First-principles data

A-site-ordered perovskite Fe4Cu3DyO12
functional: r2SCAN
Néel temperature TN with the 4f magnetic moments neglected: 607 K
MFA critical temperature neglecting the 4f magnetic moments: 841 K
Curie–Weiss temperature excluding 4f moments: -880 K
spin-wave bandwidth: 100 meV
speed of the fastest magnons: 31 km s⁻¹